First-principles data

BaSn₂S₃ (space group C2/c, #15) by r2SCAN+rVV10 => volume of the unit cell 681.4 Å³, number of formula units Z 4
C₉Cl₅N (space group P1̄, #2) by r2SCAN+D3(BJ) => volume of the conventional unit cell (30 atoms) 515.3 Å³, volume per atom 17.18 Å³
GeSiCSn (space group R3m, #160) by r2SCAN => cell volume (hexagonal axes) 223.0 Å³, number of atoms in the cell 12
CuAgHgSiS₄ (space group I4̄, #82) by HSE06 => volume of the conventional unit cell (16 atoms) 335.0 Å³
InGa₂Sb₃ (space group P3m1, #156) by PBE => cell volume (6 atoms) 192.4 Å³, volume per atom 32.06 Å³
CoNi₃GeSi₃ (space group Pm, #6) by PET-OMat-S (machine-learned potential) => unit cell volume 99.15 Å³, number of atoms in the cell 8, volume per atom 12.39 Å³
Pb2SnTiO6 (space group P4/mmm) by PET-MAD-S 1.6 (machine-learned potential) => cell volume V 129.0 Å³, number of atoms in the cell 10
MoN₂ (space group P6₄22, #181) by BEEF-vdW => volume of the conventional unit cell (9 atoms) 188.2 Å³
Zr₃Al₃C₅ (space group P6₃/mmc, #194) by r2SCAN => cell volume (22 atoms) 268.2 Å³
Pt3BiSbSe2 (space group C2/m) by r2SCAN => unit-cell volume (Z = 4) 619.4 Å³
HfTiRu (space group Amm2, #38) by r2SCAN => unit cell volume 202.2 Å³, number of formula units Z 4
CaCuPtSi₂ (space group I4̄m2, #119) by MACE-MPA-0 (machine-learned potential) => unit cell volume (Z = 2) 170.1 Å³, volume per atom 17.01 Å³
IrI₂Cl (space group C2/m, #12) by r2SCAN+rVV10 => cell volume V 478.7 Å³, number of atoms in the cell 16, volume per atom 29.92 Å³
FePt₂Ni (space group I4̄m2, #119) by PET-OMat-S (machine-learned potential) => cell volume (Z = 2) 105.9 Å³
PdZr₂S₄ (space group P3̄m1, #164) by r2SCAN+rVV10 => volume of the conventional unit cell (Z = 2) 290.4 Å³
LiZrTiTaC₂S₂ (space group R3̄m, #166) by r2SCAN => cell volume (hexagonal axes, Z = 6) 651.8 Å³
Sr₅Pt₂Ag₂ (space group Cmce, #64) by r2SCAN => unit-cell volume (36 atoms) 1100 Å³
Bi₂MoSbO₈ (space group Cmmm, #65) by r2SCAN+U => unit cell volume (Z = 2) 338.2 Å³
tetragonal SiS₂ (space group I4̄2d, #122) by PET-OMat-S (machine-learned potential) => volume of the unit cell 279.2 Å³, number of formula units Z 4
In₂TeS₄ (space group I4/m, #87) by r2SCAN+rVV10 => unit cell volume (14 atoms) 357.7 Å³, volume per atom 25.55 Å³
KFe₂I₈ (space group C2/m, #12) by r2SCAN+U+rVV10 => unit cell volume 1006 Å³, number of formula units Z 2
Mn₃CoN (space group Pm3̄m, #221) by r2SCAN => unit-cell volume 60.25 Å³, number of formula units Z 1
Sr₄Fe₄O₁₁ (space group Cmmm, #65) by r2SCAN => cell volume V (38 atoms) 458.3 Å³
FePdGa₂ (space group P4/mmm, #123) by r2SCAN => volume of the conventional unit cell (4 atoms) 53.72 Å³
Cs₂PtSe₂ (space group Immm, #71) by r2SCAN+rVV10 => conventional cell volume (10 atoms) 315.1 Å³
α-Zr by PBE => unit cell volume 46.80 Å³, number of atoms in the cell 2
PbCdSn2S4 (space group C2/m) by LDA => unit cell volume (Z = 2) 363.1 Å³, volume per atom 22.70 Å³
Pt₂Al₃ (space group P3̄m1, #164) by RPBE => volume of the conventional unit cell (5 atoms) 82.90 Å³
Ca₄PrTb₃Al₄Te₁₆ (space group P1, #1) by r2SCAN+rVV10 => volume of the conventional unit cell (28 atoms) 989.8 Å³, volume per atom 35.35 Å³
Ti₃C₂S (space group P6₃/mmc, #194) by r2SCAN+rVV10 => cell volume V 139.3 Å³, number of atoms in the cell 12
1T-VS₂ by rVV10 => conventional cell volume (Z = 1) 53.03 Å³, volume per atom 17.68 Å³
CuGaSTe (space group R3m, #160) by PBEsol => unit cell volume (hexagonal axes, 12 atoms) 267.2 Å³